Simulation summary

Formula & Space group & Method & Remark & Result \\
\hline
CaF6InMn & P312 & PBEsol & doubtful & volume of the unit cell (Z = 1) 149.6 Å³ \\
O4TaTl & I41/a & HSE06+D3 & - & cell volume 283.2 Å³; number of atoms in the cell 24 \\
SnGeSSe3 & P3m1 & BEEF-vdW & - & unit cell volume 319.6 Å³; number of formula units Z 2; volume per atom 26.63 Å³ \\
CsRbLi2Te2 & P4mm & r2SCAN & - & conventional cell volume 205.8 Å³; number of formula units Z 1 \\
Na2O4Se & P21/c & r2SCAN+rVV10 & - & cell volume (56 atoms) 654.1 Å³; volume per atom 11.68 Å³ \\
LaMgRbS3 & Cmcm & r2SCAN+rVV10 & - & volume of the conventional unit cell 693.6 Å³; number of atoms in the cell 24 \\
Kr & P63/mmc & rev-vdW-DF2 & doubtful: two programs disagree under rev-vdW-DF2 & cell volume 91.04 Å³; number of atoms in the cell 2 \\
N4Nb2WZr & Cm & MACE-MPA-0 (machine-learned potential) & - & unit cell volume (Z = 2) 178.1 Å³ \\
hexagonal Re2U & - & PBEsol & - & volume of the conventional unit cell (12 atoms) 210.7 Å³; volume per atom 17.56 Å³ \\
MgNi4Zr & F-43m & HSE06 & - & cell volume 314.4 Å³; number of atoms in the cell 24 \\
epsilon-NTa & P-62m & PBE & - & conventional cell volume 69.29 Å³; number of formula units Z 3 \\
GeSi2O6 & C2 & LDA & - & volume of the conventional unit cell (18 atoms) 211.7 Å³ \\
KO4ScSi & P31c & r2SCAN & - & unit cell volume 233.4 Å³; number of formula units Z 2 \\
NaO & P63/mmc & HSE06 & - & cell volume (8 atoms) 99.68 Å³ \\
Li2O3Ti & Immm & rigid-ion Morse (force field) & - & unit cell volume (Z = 2) 106.0 Å³ \\
SrNiSi & Pnma & r2SCAN & - & conventional cell volume (Z = 4) 272.4 Å³ \\
La2O7TaY & Cmmm & PBEsol & - & cell volume (Z = 2) 317.5 Å³ \\
KO6TaW & Ima2 & r2SCAN+rVV10 & - & unit cell volume (36 atoms) 558.7 Å³ \\
OZn & P42/mmc & MS-B86bl & - & volume of the conventional unit cell 49.52 Å³; number of atoms in the cell 4 \\
CFO3Tl3 & P63/m & PBEsol & - & volume of the conventional unit cell 288.0 Å³; number of formula units Z 2 \\
La3NbSb5 & P-62m & r2SCAN & - & cell volume V 506.3 Å³; number of formula units Z 2; volume per atom 28.13 Å³ \\
BInO3 & Pnma & r2SCAN & - & cell volume (Z = 4) 216.0 Å³ \\
TiMoGe2Si2 & Amm2 & SOGGA & - & unit cell volume 170.5 Å³; number of atoms in the cell 12 \\
Cu2ZnSnTeSe3 & Cm & r2SCAN+rVV10 & - & volume of the conventional unit cell 385.0 Å³; number of atoms in the cell 16; volume per atom 24.06 Å³ \\
Br2FLa & R3m & HSE06+D3 & - & conventional cell volume (hexagonal axes) 328.8 Å³; number of formula units Z 3 \\
InIrLi2 & F-43m & PBEsol & - & cell volume 241.9 Å³; number of formula units Z 4 \\
S3W & Pm-3m & PBEsol & - & cell volume (Z = 1) 99.68 Å³ \\
Al3CaNiSi & Cmcm & PBE & - & volume of the unit cell 411.8 Å³; number of formula units Z 4; volume per atom 17.16 Å³ \\
As2Pt & C2/c & r2SCAN & - & unit cell volume (12 atoms) 241.1 Å³ \\
C11b PdTi2 & - & MACE-MPA-0 (machine-learned potential) & - & unit cell volume (Z = 2) 95.96 Å³ \\
IrNi3Cu6Al2 & P3m1 & r2SCAN+rVV10 & - & cell volume 140.0 Å³; number of formula units Z 1 \\
double perovskite MgO6Sr2W & I4/m & HSE06 & - & volume of the conventional unit cell 246.8 Å³; number of atoms in the cell 20; volume per atom 12.34 Å³ \\